{"compound": "Na2Zn3Te4", "space_group": "Ibam", "method": "r²SCAN+rVV10", "average volume per atom [A^3/atom]": 29}